First-principles data

PBEsol gives GeSc$_2$Se$_2$Te$_2$ (I$\bar{4}$m2, tetragonal) a unit cell volume (14 atoms) of 358.3 Å³.
PBEsol predicts that Ni$_2$Al$_5$ (C2/m, monoclinic) has a unit cell volume (14 atoms) of 192.9 Å³ and a volume per atom of 13.78 Å³.
r2SCAN gives Ba$_8$Zn$_7$Rh(CO$_3$)$_8$F$_{16}$ (Pm, monoclinic) a unit cell volume (Z = 1) of 805.1 Å³.
r2SCAN predicts that Y$_3$Os$_2$Si$_3$ (Cmcm, orthorhombic) has a unit cell volume (Z = 4) of 615.7 Å³.
SevenNet-l3i5 (machine-learned potential) gives AgCu$_2$PSe$_4$ (I$\bar{4}$2m, tetragonal) a unit cell volume (Z = 2) of 357.4 Å³.
r2SCAN gives PbHg2TeO6 (R-3) a unit cell volume (hexagonal axes, Z = 3) of 435.0 Å³.
r²SCAN+rVV10 predicts that LiCa$_3$Te$_4$ (Pm$\bar{3}$m, cubic) has a unit cell volume (Z = 1) of 247.3 Å³ and a volume per atom of 30.91 Å³.
LDA gives Sc$_2$Ge$_2$S$_5$ (P$\bar{3}$m1, trigonal) a unit cell volume (9 atoms) of 175.6 Å³.
r²SCAN+D4 gives alpha-germanium(II) telluride (R3m, rhombohedral) a volume of the conventional unit cell (hexagonal axes) of 167.9 Å³, a number of atoms in the cell of 6 and a volume per atom of 27.99 Å³.
r²SCAN+U gives Cu$_2$ScO$_4$ (C2/c, monoclinic) a unit cell volume (Z = 4) of 276.9 Å³.
PBEsol gives PtAl$_5$ (P4/mmm, tetragonal) a cell volume (Z = 1) of 93.87 Å³.
PBEsol gives WNbSiGe (Pmm2, orthorhombic) a volume of the conventional unit cell (8 atoms) of 124.5 Å³.
r²SCANh gives Si16C15O (Pm) a unit cell volume of 333.1 Å³ and a number of formula units Z of 1.
PBEsol gives PbSi$_6$C$_7$ (R3m, rhombohedral) a cell volume (hexagonal axes, Z = 3) of 475.3 Å³.
r2SCAN gives ScGa$_4$AlP$_6$ (P3m1, trigonal) a cell volume V (Z = 1) of 254.4 Å³.
r²SCAN+D3(BJ)-ATM gives SrCaO2 (P4/mmm) a volume of the conventional unit cell of 61.78 Å³, a number of formula units Z of 1 and a volume per atom of 15.44 Å³.
PET-OMAD-S (machine-learned potential) gives Y$_3$ScNi$_4$Bi$_4$ (P$\bar{4}$3m, cubic) a cell volume V of 255.0 Å³, a number of atoms in the cell of 12 and a volume per atom of 21.25 Å³.
PBE predicts that CsI (Fm-3m) has a unit cell volume of 485.9 Å³, a number of atoms in the cell of 8 and a volume per atom of 60.73 Å³.
PET-OMat-S (machine-learned potential) predicts that Sr$_2$RuBiO$_6$ (Fm$\bar{3}$m, cubic) (remark: not the ground state) has a volume of the unit cell of 599.7 Å³ and a number of atoms in the cell of 40.
r2SCAN gives MgZn3S4 (C2) a unit cell volume of 574.7 Å³, a number of atoms in the cell of 32 and a volume per atom of 17.96 Å³.
PBEsol gives PtPdSi$_2$ (Pmc2$_1$, orthorhombic) a unit-cell volume of 117.6 Å³ and a number of formula units Z of 2.
PBEsol gives Sc$_4$Au$_3$In (R$\bar{3}$m, rhombohedral) a volume of the conventional unit cell (hexagonal axes, 24 atoms) of 469.4 Å³ and a volume per atom of 19.56 Å³.
r2SCAN predicts that CuMnF$_4$ (C2/m, monoclinic) has a unit cell volume of 146.0 Å³ and a number of atoms in the cell of 12.
PBEsol gives BaSrCuGe (R3m, rhombohedral) a unit cell volume (hexagonal axes) of 404.9 Å³ and a number of formula units Z of 3.
r²SCAN+rVV10 gives Rb$_2$TbScTe$_4$ (P2/m, monoclinic) a cell volume V (8 atoms) of 282.3 Å³ and a volume per atom of 35.29 Å³.
SevenNet-l3i5 (machine-learned potential) gives SrAl$_2$SnO$_6$ (P4/mmm, tetragonal) a unit cell volume of 107.2 Å³ and a number of atoms in the cell of 10.
PBEsol predicts that PdNiGeSi (Pm, monoclinic) has a unit cell volume of 111.2 Å³, a number of formula units Z of 2 and a volume per atom of 13.90 Å³.
r2SCAN gives Zr$_2$Ta$_2$PbSnC$_3$ (P3m1, trigonal) a unit-cell volume (Z = 1) of 142.4 Å³ and a volume per atom of 15.82 Å³.
PET-OMat-S (machine-learned potential) predicts that VFePt$_3$Ni$_3$ (P$\bar{4}$m2, tetragonal) has a cell volume V (Z = 1) of 105.2 Å³.
PET-OMat-S (machine-learned potential) gives LaAlO$_3$ (lanthanum aluminium oxide) (Imma, orthorhombic) a unit cell volume (Z = 4) of 222.8 Å³ and a volume per atom of 11.14 Å³.
PBEsol predicts that CaLa$_2$Ru (P4/mmm, tetragonal) has a unit cell volume of 122.3 Å³ and a number of atoms in the cell of 4.
PBEsol predicts that KAg$_3$Br$_4$ (Pm$\bar{3}$m, cubic) has a cell volume (Z = 1) of 201.0 Å³.